Calculated properties

Formula; Symmetry; Method; Result
Ga3In2N3As2; R3m, No. 160; r2SCAN+D3(BJ)-ATM+SOC; "unit cell volume (hexagonal axes) 513.6 Å³; number of atoms in the cell 30; volume per atom 17.12 Å³"
TaC (tantalum carbide); P-62m, No. 189; PBEsol; "unit cell volume 71.52 Å³; number of atoms in the cell 6"
KNi3TlS2; R-3m; r2SCAN+rVV10; unit cell volume (hexagonal axes, 21 atoms) 428.2 Å³
AgBaO2; P4/mmm, No. 123; HSE06; unit cell volume (Z = 1) 66.82 Å³
MgI2; P63/mmc; PBEsol; unit cell volume (6 atoms) 241.7 Å³
Sn2CdMgP4; I-4, No. 82; BEEF-vdW; "unit cell volume 417.9 Å³; number of formula units Z 2; volume per atom 26.12 Å³"
SiGe; Imm2, No. 44; PBE; unit cell volume (12 atoms) 265.1 Å³
antiperovskite PbCa3O; -; SevenNet-0+D3(BJ) (machine-learned potential); "unit cell volume 110.9 Å³; number of formula units Z 1; volume per atom 22.17 Å³"
Ta3CN2; Amm2, No. 38; r2SCAN; "unit cell volume 140.1 Å³; number of formula units Z 2"
Mo2BaKO6; I-4m2, No. 119; r2SCAN+U; unit cell volume (Z = 2) 259.2 Å³
GaHf4PC2; P-6m2, No. 187; PBEsol; unit cell volume (8 atoms) 122.9 Å³
Pt3YB2; P6/mmm, No. 191; PET-OMat-S (machine-learned potential); unit cell volume (6 atoms) 85.30 Å³
TlBiTe2; R-3m; PBEsol; unit cell volume (hexagonal axes, 12 atoms) 404.9 Å³
SrBaPCl; P3m1; r2SCAN; "unit cell volume 146.1 Å³; number of atoms in the cell 4"
Ga2NiMg6; P-62m, No. 189; MS1; unit cell volume (9 atoms) 169.6 Å³
ZrTiO4 (zirconium titanate); R-3m, No. 166; LDA; "unit cell volume (hexagonal axes) 175.8 Å³; number of atoms in the cell 18; volume per atom 9.766 Å³"
CoTiSi; P63mc, No. 186; HSEsol; "unit cell volume (6 atoms) 75.62 Å³; volume per atom 12.60 Å³"
NbVTaCN2; Amm2, No. 38; r2SCAN; "unit cell volume 260.9 Å³; number of formula units Z 4"
CuNa2CsS2; I4/mmm, No. 139; SevenNet-0 (machine-learned potential); unit cell volume (Z = 2) 339.0 Å³
CoCaSi2; R-3m, No. 166; r2SCAN; unit cell volume (hexagonal axes, 12 atoms) 205.6 Å³
RhPd; R-3m; rSCAN; "unit cell volume (hexagonal axes) 85.84 Å³; number of formula units Z 3"
body-centered tetragonal zinc oxide; -; LDA; unit cell volume (8 atoms) 96.34 Å³
HfTiZnN; Cmcm; r2SCAN; unit cell volume (16 atoms) 218.1 Å³
PbNiHf; Pnma, No. 62; r2SCAN; unit cell volume (12 atoms) 225.0 Å³
CdGeAs2 (cadmium germanium arsenide); Cm, No. 8; PET-OMAD-S (machine-learned potential); "unit cell volume 205.8 Å³; number of formula units Z 2"
In3Ru; P42/mnm, No. 136; B3LYP; "unit cell volume 376.3 Å³; number of formula units Z 4"
Nb3S2; I4/mmm, No. 139; rVV10; "unit cell volume 182.6 Å³; number of formula units Z 2; volume per atom 18.26 Å³"
Ge4Se3S; P-1, No. 2; r2SCAN+rVV10; "unit cell volume 368.5 Å³; number of formula units Z 2"
A-type lanthanum oxide; -; MS2; unit cell volume (Z = 1) 80.91 Å³
Cr2Sr3H2O5; I4/mmm, No. 139; PBE; "unit cell volume (24 atoms) 318.2 Å³; volume per atom 13.26 Å³"
Zr2TiN; Immm, No. 71; PBEsol; "unit cell volume 131.7 Å³; number of formula units Z 2"
PdFeF6; P4/mmm, No. 123; r2SCAN+U; "unit cell volume 121.0 Å³; number of atoms in the cell 8"